Crystal	Symmetry	Case	Method	Result
Al1 Ru5 Ti4	P4/mmm, No. 123	-	PBEsol+DMFT	electronic specific heat coefficient Cel/T 7.49 mJ/(mol K²)
Ag1 Ba2 F1 O2	R-3m, No. 166	-	DFT (r2SCAN)	frequency of the lowest Γ-point optical mode (negative values denote imaginary frequencies) 46.32 cm⁻¹; coefficient of linear expansion at 300 K averaged over the three principal axes 14.82 ×10⁻⁶ K⁻¹; macroscopic Grüneisen parameter at 300 K 1.316; Cp at 300 K 137.58 J/(mol K); standard entropy at 298.15 K 211.86 J/(mol K)
Rh1 Te4 Zr2	C2/m, No. 12	-	r²SCAN+rVV10	energy above the convex hull 65 meV per atom; cohesive energy of the solid 4.86 eV per atom; electronic DOS g(EF) 0.59 per eV per atom; Sommerfeld parameter γ from the bare DOS at EF 9.80 mJ/(mol K²); crystal density 7.53 g/cm³; formation energy per atom including spin-orbit coupling -0.876 eV per atom
NbCo4Al3	I4/mmm	+2% biaxial strain in the (001) plane, other dimensions held	PBEsol+DMFT	electronic specific heat coefficient Cel/T 40.848 mJ/(mol K²)
Ag1 N1 Sc1 Zr2	P4/mmm, No. 123	-	DFT (r2SCAN)	energy above the convex hull 49 meV per atom; cohesive energy of the solid 5.51 eV per atom; electronic DOS g(EF) 0.46 per eV per atom; Sommerfeld parameter γ from the bare DOS at EF 5.50 mJ/(mol K²); crystal density 6.61 g/cm³
Li2 Mn1 O6 Pt1	C2, No. 5	-	DFT (r2SCAN)	energy above the convex hull 160 meV per atom; cohesive energy of the solid 4.29 eV per atom; electronic DOS g(EF) 0.22 per eV per atom; Sommerfeld parameter γ from the bare DOS at EF 5.2 mJ/(mol K²); crystal density 5.73 g/cm³; formation energy per atom including spin-orbit coupling -1.395 eV per atom
K1 La1 Te2	R-3m, No. 166	-	r²SCAN+rVV10	CV at 50 K 54.8 J/(mol K); CV at 100 K 84.0 J/(mol K); CV at 200 K 95.6 J/(mol K); CV at 298 K 97.6 J/(mol K); CV at 600 K 99.2 J/(mol K); CV at 1000 K 99.6 J/(mol K)
Cl1 O3 Sr1 V1	Pnma, No. 62	-	DFT (r2SCAN)	50 K vibrational entropy 13.2 J/(mol K); 100 K vibrational entropy 45.0 J/(mol K); 200 K vibrational entropy 101.4 J/(mol K); 298 K vibrational entropy 145.2 J/(mol K); 600 K vibrational entropy 235.8 J/(mol K); 1000 K vibrational entropy 309.0 J/(mol K)